Calculated properties

HSE06 gives RbAgCl$_4$ (#140) a computed direct gap E$_g$^dir of 1.93 eV.